Calculated properties

Formula, Space group, System, Method, Electronic specific heat coefficient [mJ/(mol K²)]
(100)-oriented Ga2LaNiRh surface, P4/nmm, film thickness 8.5 Å, PBEsol+DMFT, 9.745
NiRh4, I4/m, -, PBEsol+DMFT, 21.545
AuHf2V, P4/mmm, -, PBEsol+DMFT, 16.232
C3NbTaW2, R3m, -, PBEsol+DMFT, 7.448
Co3Ga2, P4/mmm, -, PBEsol+DMFT, 32.225
Ru2MoCrN4, P-6m2, -, PBEsol+DMFT, 20.800
Al4Pt2Ti, R-3m, "+1.5% biaxial strain in (11-20), no Poisson relaxation", PBEsol+DMFT, 21.917
Co3Cu3Pt2, R-3m, 2/2 superlattice, PBEsol+DMFT, 101.52